Formula & Symmetry & Functional & Remark & Result \\
\hline
TiW$_4$TaN$_6$ & P$\bar{6}$m2, no. 187 & PBEsol+DMFT & - & electronic specific-heat coefficient γ 11.82 mJ/(mol K²) \\
BiLa$_4$NS$_2$ & Cmcm, no. 63 & r2SCAN+rVV10 & - & distance to the convex hull 86 meV atom⁻¹; cohesive energy E$_c$ 5.71 eV per atom; density of states at the Fermi energy 0.45 per eV per atom; γ$_{bare}$ 8.56 mJ/(mol K²); volumetric mass density 6.38 g cm⁻³; DFT+SOC formation energy -1.904 eV per atom \\
Al$_3$PdNi$_2$Zr$_3$ & P$\bar{6}$2m, no. 189 & r2SCAN & - & distance to the convex hull 15 meV atom⁻¹; cohesive energy E$_c$ 5.29 eV per atom; density of states at the Fermi energy 0.41 per eV per atom; γ$_{bare}$ 8.82 mJ/(mol K²); volumetric mass density 6.46 g cm⁻³ \\
amorphous Si$_{27.5}$Ca$_{16.1}$O$_{27.1}$N$_{29.3}$ & - & r2SCAN+rVV10 & a learned potential made the glass & phonon contribution to the entropy at room temperature 1.77 k_B per atom; zero-point energy per atom 92.9 meV atom⁻¹ \\
SrC2 & P2/c & r2SCAN, harmonic & - & upper-to-lower edge frequency ratio of the lowest phonon band gap (r2SCAN, 1 if no gap) 1.44; zero-point vibrational energy (ZPVE) from the r2SCAN meta-GGA 86.0 meV atom⁻¹; harmonic vibrational entropy at 298 K from r2SCAN 68.7 J/(mol K) \\
Sb$_2$O$_6$S & P2$_1$2$_1$2, no. 18 & r2SCAN+rVV10 & - & phonon entropy at 50 K 24.3 J/(mol K); phonon entropy at 100 K 64.8 J/(mol K); phonon entropy at 200 K 136.8 J/(mol K); phonon entropy at 298 K 193.5 J/(mol K); phonon entropy at 600 K 319.5 J/(mol K); phonon entropy at 1000 K 424.8 J/(mol K) \\
CuBi with Zn substituted for 6 of the 12 Cu atoms & - & r2SCAN & it fails the test of stability & relative formation volume ΔV$_f$/V$_{elements}$ -6.62 %; enthalpy of formation 0.1013 eV/atom; energy above the convex hull of competing phases 0.16 eV/atom \\
ordered NiSi$_{0.875}$Ge$_{0.125}$ & R3, no. 146 & PBEsol+DMFT & - & electronic specific-heat coefficient γ 1.336 mJ/(mol K²) \\
MoB$_3$ & R$\bar{3}$m, no. 166 & r2SCAN & - & phonon entropy at 50 K 0.8 J/(mol K); phonon entropy at 100 K 5.6 J/(mol K); phonon entropy at 200 K 22.4 J/(mol K); phonon entropy at 298 K 41.6 J/(mol K); phonon entropy at 600 K 92.4 J/(mol K); phonon entropy at 1000 K 138.4 J/(mol K) \\
W3Ti & P4/mmm & PET-OMAD-S (machine-learned potential) & - & minimum optical phonon frequency ω$_{min}$ at the Γ point (imaginary modes negative) 134.0 1/cm; mean coefficient of linear thermal expansion at room temperature 5.811 ppm/°C; average Grüneisen parameter at room temperature 1.677; C$_p$ at room temperature 94.56 J/(mol K); entropy at 298.15 K 129.36 J/(mol K) \\
Nb$_2$CuSb$_3$ & P$\bar{4}$m2, no. 115 & r2SCAN & - & minimum optical phonon frequency ω$_{min}$ at the Γ point (imaginary modes negative) 91.27 1/cm; mean coefficient of linear thermal expansion at room temperature 9.523 ppm/°C; average Grüneisen parameter at room temperature 1.811; C$_p$ at room temperature 147.00 J/(mol K); entropy at 298.15 K 208.02 J/(mol K) \\
ordered Ta$_{0.8}$Nb$_{0.2}$ & P$\bar{1}$, no. 2 & PBEsol+DMFT & - & electronic specific-heat coefficient γ 3.541 mJ/(mol K²) \\